First-principles data

Sc2SeS2 (1 0 3) (space group Immm), S termination above Sc2Se by r2SCAN → computed E_g(surface) 1.57 eV
ZnBa2S3 (1 0 1) (space group Pnma), Ba termination above 2 S and BaS by r2SCAN+rVV10 → computed E_g(surface) 1.93 eV
Ti3K4S14 (1 0 -1) (space group C2/c), S termination above K by r2SCAN → computed E_g(surface) 1.45 eV
NbCuO3F (0 1 0) (space group P-1), O termination above Cu by r2SCAN → computed E_g(surface) 1.21 eV
gadolinium indate (10-10) (space group P63cm), O termination above GdInO, O and GdInO3 by r2SCAN → computed E_g(surface) 2.41 eV